Calculated properties

optB88-vdW gives trigonal SnPtS<sub>2</sub>Se<sub>2</sub> [#156] a unit cell volume (6 atoms) of 139.9 Å³ and a volume per atom of 23.31 Å³.
PET-OMAD-S+D3(BJ) (machine-learned potential) gives beta-TaNO [P21/c] a unit cell volume (12 atoms) of 125.1 Å³ and a volume per atom of 10.42 Å³.
PBE predicts that hexagonal Au<sub>2</sub>AgPd [#187] has a unit cell volume of 68.71 Å³, a number of atoms in the cell of 4 and a volume per atom of 17.18 Å³.
PET-OMat-S (machine-learned potential) predicts that tetragonal MgCd<sub>2</sub>S<sub>3</sub> [#119] has a unit cell volume (12 atoms) of 301.1 Å³.
GFN1-xTB (tight binding) gives trigonal ZrSi<sub>7</sub>C<sub>8</sub> [#156] a unit cell volume (Z = 1) of 191.5 Å³.
r2SCAN+D3(BJ) gives orthorhombic TeO<sub>2</sub> [#26] a unit cell volume of 181.3 Å³ and a number of formula units Z of 4.
r2SCAN+rVV10 gives rhombohedral Cs<sub>3</sub>NaU<sub>3</sub>Se<sub>8</sub> [#166] a unit cell volume (hexagonal axes) of 1545 Å³ and a number of atoms in the cell of 45.
PBEsol gives orthorhombic PbTaO<sub>3</sub>Se [#38] a unit cell volume of 238.3 Å³ and a number of formula units Z of 2.